Mn3CoRu2As3 in Amm2 by r²SCAN => shear modulus G 65.8 GPa, Young's modulus E 173 GPa, Poisson's ratio ν 0.31, density 8.46 g/cm3, inverse volume compressibility 152 GPa, universal anisotropy 0.16
Pd<sub>3</sub>Te<sub>2</sub> in Cmcm by PBEsol + SOC => ω<sub>p</sub> 4.5 eV, Fermi-surface rms of the electron group velocity 0.51 ×10⁶ m/s, ω<sub>log</sub> 9.1 meV, root-mean-square phonon energy ħω_2 weighted by electron–phonon coupling 11 meV, product λ⟨ω²⟩ of electron-phonon coupling strength and mean-square phonon energy 87 meV², λ-weighted median phonon energy 9.2 meV
stannite Cu<sub>2</sub>ZnGeTe<sub>4</sub> by HSE => computed minimum direct band gap 0.50 eV, computed band gap in the presence of spin-orbit coupling 0.17 eV
Rb<sub>2</sub>LiGeBr<sub>5</sub> in Cmc2<sub>1</sub> by r2SCAN+rVV10 shifted to the HSE06 gap => long-wavelength refractive index 1.91, ε<sub>inf</sub> 3.65, refractive index n (λ = 589 nm) 1.98, long-wavelength Δn 0.061, birefringence value (Δn) at λ = 589 nm 0.071, Abbe number 17
Y<sub>2</sub>Ag<sub>3</sub>BiS<sub>6</sub> in C2/m by r²SCAN => Fröhlich polaron coupling constant for holes 1.32, hole polaron binding energy 36 meV, h⁺ polaron eff. mass 0.50 m0, mean longitudinal optical phonon energy 27 meV
GeAs2O7 in P-1, at 600 K by r²SCAN => κ-weighted median phonon group velocity for transport along the most conductive direction 2.7 km/s, median lifetime of the phonons responsible for heat conduction along the easiest heat-flow direction 5.1 ps
Ti<sub>8</sub>C<sub>2</sub>N<sub>3</sub> in C2/m by r²SCAN => elastic constant C<sub>44</sub> 78.3 GPa, elastic constant C<sub>55</sub> 87.5 GPa, elastic constant C<sub>66</sub> 141 GPa, elastic constant C<sub>15</sub> 17.6 GPa, elastic constant C<sub>25</sub> -3.6 GPa, elastic constant C<sub>35</sub> -3.7 GPa
Sc2In4O9 in P-3c1 by r²SCAN => Bader volume averaged over Sc sites 8.6 Å^3, Bader volume averaged over In sites 11.9 Å^3, Bader volume averaged over O sites 13.5 Å^3